- CdZn3O4 (P3m1), electrons: HSE06 + spin-orbit coupling Seebeck coefficient at 300 K (doping 1e+18 per cm³) -310 μV/K, Seebeck coefficient at 300 K (doping 1e+19 per cm³) -134 μV/K, Seebeck coefficient at 300 K (doping 1e+20 per cm³) -36 μV/K
- andalusite (Al<sub>2</sub>SiO<sub>5</sub>), positive charge carriers (holes): HSE06 + spin-orbit coupling Seebeck coefficient at 300 K (doping 1e+18 per cm³) 678 μV/K, Seebeck coefficient at 300 K (doping 1e+19 per cm³) 480 μV/K, Seebeck coefficient at 300 K (doping 1e+20 per cm³) 287 μV/K, Seebeck coefficient at 300 K (doping 1e+21 per cm³) 127 μV/K
- Ba<sub>2</sub>Mg<sub>2</sub>P<sub>3</sub> (C2/m), positive charge carriers (holes): r2SCAN + spin-orbit coupling (remark: The undoped crystal's own electrons and holes change the coefficient by 10 μV/K or more up to 10¹⁸ per cm³ at 600 K and up to 10¹⁹ at 900 K, and the second set's often at heavier doping and lower temperature too. Those values, of which some even have their sign reversed, hang on the gap, and on giving electrons and holes the same relaxation time. r2SCAN usually makes a gap too narrow. HSE06 gives these bands a gap of 0.94 eV) Seebeck coefficient at 300 K (doping 1e+18 per cm³) 533 μV/K, Seebeck coefficient at 300 K (doping 1e+19 per cm³) 336 μV/K, Seebeck coefficient at 300 K (doping 1e+20 per cm³) 150 μV/K, Seebeck coefficient at 300 K (doping 1e+21 per cm³) 9 μV/K
- PbGaO(BO<sub>3</sub>) (Pnma), positive charge carriers (holes): r2SCAN + spin-orbit coupling Seebeck coefficient at 300 K (doping 1e+18 per cm³) 631 μV/K, Seebeck coefficient at 300 K (doping 1e+19 per cm³) 433 μV/K, Seebeck coefficient at 300 K (doping 1e+20 per cm³) 237 μV/K, Seebeck coefficient at 300 K (doping 1e+21 per cm³) 67 μV/K